Computed values

Within DFT-r2SCAN, the (100) surface of Ru2TiGe (space group Fm-3m) (ending in half a plane of Ru over TiGe) is found to have a work function of 3.49 eV.
Within r2SCAN+rVV10, Bi$_2$AuBa$_4$ (space group R$\bar{3}$m) is found to have an electrons per atom (filled shells, Ba 5p) of 6.0, a band centre from the Fermi level (filled shells, Ba 5p) of -14.73 eV, an electrons per atom (filled shells, Au 5d) of 9.9, a band centre from the Fermi level (filled shells, Au 5d) of -4.70 eV, an electrons per atom (filled shells, Bi 6s) of 1.8 and a band centre from the Fermi level (filled shells, Bi 6s) of -10.66 eV.
Within DFT-r2SCAN, Ga$_4$Y$_3$Ge$_2$ (space group C2/m) is found to have a field gradient Vzz (Ge) of -2.17 ×10²¹ V/m², a field gradient's asymmetry (Ge) of 0.26, a quadrupole coupling size (Ge) of 10.3 MHz and a highest NQR line (Ge) of 1.70 MHz.
Within PBEsol+SOC, HgPt$_5$P (space group P4/mmm) is found to have a resistivity at 300 K (a) of 20 μΩ cm and a resistivity at 300 K (c) of 28 μΩ cm.
CaCo3CuB (space group P6/mmm) (+0.75% biaxial strain in the (0001) plane) was studied in PET-OMat-S (machine-learned potential), where its volume equals 12.8 Å³ per atom.
Within r2SCAN+rVV10, hexagonal Zn (10$\bar{1}$0) on an orthorhombic CuSbS$_2$ (001) substrate (remark: this method failed a lab check: work of separation) is found to have a work of separation of 0.820 J/m².
Within DFT-r2SCAN, PtCo$_2$Mo (space group I$\bar{4}$m2) is found to have a log moment slope with log volume of 1.82 and a hydrostatic bulk modulus of 231 GPa.
ordered Hf$_{0.75}$Zr$_{0.25}$O$_2$ (space group Pm) was studied in DFT-r2SCAN, where its formation energy equals -3.68 eV per atom.
Within r2SCAN+rVV10, ScAgP$_2$Se$_6$ (space group P$\bar{3}$1c) is found to have a bulk modulus of 28 GPa.
Within r2SCAN+U, MnNiLu$_2$O$_6$ (space group P2$_1$/c) is found to have an elastic constant (C11) of 312 GPa, an elastic constant (C12) of 155 GPa, an elastic constant (C13) of 125 GPa, an elastic constant (C22) of 351 GPa, an elastic constant (C23) of 150 GPa and an elastic constant (C33) of 301 GPa.
AlIn$_2$P$_3$ (space group Cm) was studied in DFT-HSE06 (remark: doubtful: it includes the strain energy of another functional's geometry), where its formation energy equals -0.05 eV per atom.
Interstitial Sr in Sr5SeS4 (space group C2/m) (in the growth that favours it most) was studied in r2SCAN+rVV10 with HSE06 band edges (remark: further charges may be stable), where its formation energy with Fermi level at valence band top (charge +2) equals -1.30 eV and its formation energy with Fermi level at valence band top (charge 0) equals 4.78 eV.
SnAu$_3$Mg$_5$ (space group P6$_3$/mcm) was studied in DFT-r2SCAN, where its resistivity times mean free path along worst axis equals 18.2 ×10⁻¹⁶ Ω m².
Within r2SCAN+rVV10 with HSE06 band edges, a vertical PtTe$_2$/PtS$_2$ heterostructure of monolayers (remark: this method failed a lab check: barrier for holes) is found to have a hole barrier from the lower sheet into the upper of -2.160 eV.
$\mathrm{P_{i}}$ migration in β-gallium(III) oxide (charge state +3) was studied in DFT-r2SCAN, where its migration barrier (along [0 1 0]) equals 1.97 eV, its upper bound on the migration barrier (within the (2 0 1) plane) equals 2.92 eV and its upper bound on the migration barrier (in all three dimensions) equals 3.02 eV.
Within DFT-r2SCAN, L12 FePd3 (space group Pm-3m) is found to have a colour CIELAB (L*) of 86, a colour CIELAB (a*) of 0.00, a colour CIELAB (b*) of 2 and a colour CIELAB (C*) of 2.